First-principles data

At the AMSET (on r2SCAN's bands) level, the magnesium boride MgB₄ (Pnma) shows an electron mobility (μ_e) of the cell's absorber of 80.7 cm² V⁻¹ s⁻¹ and a hole drift mobility in the PV cell of 209.4 cm² V⁻¹ s⁻¹.